Calculated properties

CaLa2SnO6 in P21/c by DFT (PBEsol) → unit cell volume 283.1 Å³, number of formula units Z 2
Ti2Hf2O7 in C2/m by DFT (r2SCAN) → unit cell volume (22 atoms) 305.9 Å³
As8S9 in R-3m by PBE+D3(BJ) → unit cell volume (hexagonal axes) 1018 Å³, number of atoms in the cell 51, volume per atom 19.96 Å³
Fr2KGa9 in I-4m2 by DFT (r2SCAN) → unit cell volume 620.4 Å³, number of formula units Z 2, volume per atom 25.85 Å³
A-type Lu2O3 in P-3m1 by DFT (r2SCAN) → unit cell volume (Z = 1) 63.39 Å³
Rb2KGaBr4 in P2/m by r2SCAN+rVV10 → unit cell volume 289.1 Å³, number of atoms in the cell 8
CoNi2 in C2/m by DFT (r2SCAN) → unit cell volume (12 atoms) 128.4 Å³, volume per atom 10.70 Å³
Cu3Mo2O9 in Pnma by DFT (r2SCAN) → unit cell volume (56 atoms) 775.6 Å³
Cu3Au-type Mn3Sb by DFT (PBE) → unit cell volume (Z = 1) 58.44 Å³
Zn3HgSe2STe in Pm by hybrid DFT (HSE06) → unit cell volume 201.6 Å³, number of atoms in the cell 8, volume per atom 25.20 Å³
ScInYN3 in P-3m1 by PET-OMAD-S (machine-learned potential) → unit cell volume 151.7 Å³, number of formula units Z 2
Mg6Ni2Rh in Immm by DFT (r2SCAN) → unit cell volume 609.1 Å³, number of atoms in the cell 36